Simulation summary

Ba3CrTa2O9 [#12] by r2SCAN+U shifted to the HSE06 gap → calculated excess of the optical onset over the energy gap 1.10 eV, optical absorption edge at 10 μm⁻¹ (direct transitions only) 3.77 eV, α at 589 nm (direct transitions only) 0.00 per μm, limiting efficiency of a 0.5-micrometre-thick solar cell based on the direct absorption spectrum 3.1 %
SrSn3Te4 [#123] by r2SCAN+rVV10 shifted to the HSE06 gap → calculated excess of the optical onset over the energy gap 0.16 eV, optical absorption edge at 10 μm⁻¹ (direct transitions only) 1.04 eV, α at 589 nm (direct transitions only) 100 per μm, limiting efficiency of a 0.5-micrometre-thick solar cell based on the direct absorption spectrum 14.7 %
BiAsTe3 [P21/m] by r2SCAN shifted to the HSE06 gap with spin–orbit coupling → calculated excess of the optical onset over the energy gap 0.21 eV, optical absorption edge at 10 μm⁻¹ (direct transitions only) 0.86 eV, α at 589 nm (direct transitions only) 73 per μm, limiting efficiency of a 0.5-micrometre-thick solar cell based on the direct absorption spectrum 12.3 %
Cu2ZnO4 [#88] by r2SCAN shifted to the HSE06 gap → calculated excess of the optical onset over the energy gap 0.34 eV, optical absorption edge at 10 μm⁻¹ (direct transitions only) 2.09 eV, α at 589 nm (direct transitions only) 11 per μm, limiting efficiency of a 0.5-micrometre-thick solar cell based on the direct absorption spectrum 17.4 %
KBaBiO4 [I4mm] by r2SCAN shifted to the HSE06 gap → calculated excess of the optical onset over the energy gap 0.44 eV, optical absorption edge at 10 μm⁻¹ (direct transitions only) 3.15 eV, α at 589 nm (direct transitions only) 0.00 per μm, limiting efficiency of a 0.5-micrometre-thick solar cell based on the direct absorption spectrum 5.0 %
Na3Sr2MoO6 [#12] by r2SCAN+U shifted to the HSE06 gap → calculated excess of the optical onset over the energy gap 1.52 eV, optical absorption edge at 10 μm⁻¹ (direct transitions only) 3.88 eV, α at 589 nm (direct transitions only) 0.0076 per μm, limiting efficiency of a 0.5-micrometre-thick solar cell based on the direct absorption spectrum 5.3 %
Ta4Ni5Sn5 [#82] by r2SCAN shifted to the HSE06 gap → calculated excess of the optical onset over the energy gap 0.41 eV, optical absorption edge at 10 μm⁻¹ (direct transitions only) 1.24 eV, α at 589 nm (direct transitions only) 70 per μm, limiting efficiency of a 0.5-micrometre-thick solar cell based on the direct absorption spectrum 14.8 %
Cs3WH8 [#121] by r2SCAN shifted to the HSE06 gap → calculated excess of the optical onset over the energy gap 0.10 eV, optical absorption edge at 10 μm⁻¹ (direct transitions only) 4.85 eV, α at 589 nm (direct transitions only) 0.00 per μm, limiting efficiency of a 0.5-micrometre-thick solar cell based on the direct absorption spectrum 3.4 %
K2ZrI6 [#148] by r2SCAN+rVV10 shifted to the HSE06 gap → calculated excess of the optical onset over the energy gap 0.07 eV, optical absorption edge at 10 μm⁻¹ (direct transitions only) 2.90 eV, α at 589 nm (direct transitions only) 0.00 per μm, limiting efficiency of a 0.5-micrometre-thick solar cell based on the direct absorption spectrum 7.6 %
TlPuS2 [#166] by r2SCAN+rVV10 shifted to the HSE06 gap → calculated excess of the optical onset over the energy gap 0.64 eV, optical absorption edge at 10 μm⁻¹ (direct transitions only) 2.81 eV, α at 589 nm (direct transitions only) 0.00 per μm, limiting efficiency of a 0.5-micrometre-thick solar cell based on the direct absorption spectrum 7.3 %
monoclinic Cu2GeS3 by r2SCAN shifted to the HSE06 gap → calculated excess of the optical onset over the energy gap 0.05 eV, optical absorption edge at 10 μm⁻¹ (direct transitions only) 1.73 eV, α at 589 nm (direct transitions only) 20 per μm, limiting efficiency of a 0.5-micrometre-thick solar cell based on the direct absorption spectrum 31.7 %
TiVO4 [#1] by r2SCAN+U shifted to the HSE06 gap → calculated excess of the optical onset over the energy gap 0.07 eV, optical absorption edge at 10 μm⁻¹ (direct transitions only) 2.78 eV, α at 589 nm (direct transitions only) 0.00 per μm, limiting efficiency of a 0.5-micrometre-thick solar cell based on the direct absorption spectrum 15.9 %
GaAlTe3 [#9] by r2SCAN+rVV10 shifted to the HSE06 gap → calculated excess of the optical onset over the energy gap 0.54 eV, optical absorption edge at 10 μm⁻¹ (direct transitions only) 2.37 eV, α at 589 nm (direct transitions only) 3.8 per μm, limiting efficiency of a 0.5-micrometre-thick solar cell based on the direct absorption spectrum 16.3 %
LaCe2UO8 [Pmmm] by r2SCAN+U shifted to the HSE06 gap → calculated excess of the optical onset over the energy gap 0.13 eV, optical absorption edge at 10 μm⁻¹ (direct transitions only) 2.49 eV, α at 589 nm (direct transitions only) 0.00 per μm, limiting efficiency of a 0.5-micrometre-thick solar cell based on the direct absorption spectrum 11.4 %
Li3Tm3ZrSe8 [R-3m] by r2SCAN shifted to the HSE06 gap (remark: 4f levels left out) → calculated excess of the optical onset over the energy gap 0.14 eV, optical absorption edge at 10 μm⁻¹ (direct transitions only) 2.87 eV, α at 589 nm (direct transitions only) 0.79 per μm, limiting efficiency of a 0.5-micrometre-thick solar cell based on the direct absorption spectrum 18.5 %
KPb2CeSe4 [P2/m] by r2SCAN+rVV10 shifted to the HSE06 gap → calculated excess of the optical onset over the energy gap 0.66 eV, optical absorption edge at 10 μm⁻¹ (direct transitions only) 3.30 eV, α at 589 nm (direct transitions only) 0.012 per μm, limiting efficiency of a 0.5-micrometre-thick solar cell based on the direct absorption spectrum 9.0 %